Calculated properties

Rb8Br5Cl3 (space group R-3m) by r2SCAN+rVV10 => unit cell volume (hexagonal axes) 1833 Å³, number of formula units Z 3
monoclinic MgZn2O3 (space group Cm) by SevenNet-l3i5 (machine-learned potential) => unit cell volume (24 atoms) 296.5 Å³
HoIrSi (space group Pnma) by r2SCAN => unit cell volume (12 atoms) 211.2 Å³
tetragonal SrTiPt2In (space group I-4m2) by HSE06 => unit cell volume 216.5 Å³, number of formula units Z 2
tetragonal Ag5F4Br (space group I4/m) by PET-MAD-S 1.6 (machine-learned potential) => unit cell volume 328.0 Å³, number of formula units Z 2
Na4Al3Ge3O12Br (space group P-43n) by r2SCAN => unit cell volume (Z = 2) 751.2 Å³
tetragonal Li2ZnSnS4 (space group I-42m) by PBEsol => unit cell volume 332.1 Å³, number of atoms in the cell 16, volume per atom 20.76 Å³
orthorhombic Li2SrAsH (space group Cmcm) by SG4 => unit cell volume 334.7 Å³, number of formula units Z 4, volume per atom 16.73 Å³
rhombohedral InGa2BN4 (space group R3m) by LDA => unit cell volume (hexagonal axes, Z = 3) 259.6 Å³
orthorhombic CaNi2Al2 (space group Fmmm) by PBEsol => unit cell volume (Z = 4) 325.9 Å³
tetragonal NbRuRhCu (space group P4mm) by PBEsol => unit cell volume 55.94 Å³, number of formula units Z 1, volume per atom 13.99 Å³
hexagonal Zr2TiC (space group P6_3/mmc) by SevenNet-0 (machine-learned potential) => unit cell volume (8 atoms) 139.1 Å³